DFT results

| formula | method | remark | result |
|---|---|---|---|
| 1L-HfS₂ contacted by Ti (101̄1) | r2SCAN+rVV10 | the sheet didn't stay whole | work of adhesion W_adh for rigid separation 3.489 J/m2; equilibrium interlayer distance deq 1.538 angstrom; WF of the contact 4.136 eV; vacuum-level shift ΔE_vac upon sheet adsorption 0.917 eV |
| 1L-h-BN contacted by Fe (110) | r2SCAN+rVV10 | - | work of adhesion W_adh for rigid separation 1.210 J/m2; equilibrium interlayer distance deq 2.156 angstrom; WF of the contact 5.020 eV; vacuum-level shift ΔE_vac upon sheet adsorption -1.391 eV |
| 1L-GaTe contacted by Tl (0001) | r2SCAN+rVV10 | - | work of adhesion W_adh for rigid separation 0.387 J/m2; equilibrium interlayer distance deq 3.30 angstrom; WF of the contact 3.57 eV |
| monolayer WSe2 on Cu(100) | r2SCAN+rVV10 | - | work of adhesion W_adh for rigid separation 0.855 J/m2; equilibrium interlayer distance deq 2.48 angstrom; WF of the contact 4.66 eV; vacuum-level shift ΔE_vac upon sheet adsorption -0.445 eV |
| monolayer InSe on Pd(110) | r2SCAN+rVV10 | - | work of adhesion W_adh for rigid separation 1.37 J/m2; equilibrium interlayer distance deq 1.95 angstrom; WF of the contact 4.80 eV |
| 1L-WSSe (S side down) contacted by Pt (100) | r2SCAN+rVV10 | - | work of adhesion W_adh for rigid separation 1.494 J/m2; equilibrium interlayer distance deq 2.259 angstrom; WF of the contact 5.826 eV; vacuum-level shift ΔE_vac upon sheet adsorption -1.637 eV |
| 1L-Bi₂Te₃ contacted by NbS₂ | r2SCAN+rVV10 | - | work of adhesion W_adh for rigid separation 0.294 J/m2; equilibrium interlayer distance deq 3.29 angstrom; WF of the contact 6.30 eV; vacuum-level shift ΔE_vac upon sheet adsorption -0.814 eV |
| 1L-PdSe₂ contacted by Cu (111) | r2SCAN+rVV10 | the sheet didn't stay whole | work of adhesion W_adh for rigid separation 1.89 J/m2; equilibrium interlayer distance deq 2.11 angstrom; WF of the contact 4.95 eV; vacuum-level shift ΔE_vac upon sheet adsorption 0.0763 eV |
| 1L-WSe₂ contacted by VSe₂ | r2SCAN+rVV10 | - | work of adhesion W_adh for rigid separation 0.354 J/m2; equilibrium interlayer distance deq 3.25 angstrom; WF of the contact 5.22 eV; vacuum-level shift ΔE_vac upon sheet adsorption -0.241 eV |
| 1L-BiOBr contacted by RuAl (110) | r2SCAN+rVV10 | - | work of adhesion W_adh for rigid separation 0.533 J/m2; equilibrium interlayer distance deq 2.78 angstrom; WF of the contact 4.82 eV; vacuum-level shift ΔE_vac upon sheet adsorption -0.419 eV |
| 1L-GaSe contacted by Ru (101̄1) | r2SCAN+rVV10 | - | work of adhesion W_adh for rigid separation 1.311 J/m2; equilibrium interlayer distance deq 2.124 angstrom; WF of the contact 4.991 eV; vacuum-level shift ΔE_vac upon sheet adsorption -0.677 eV |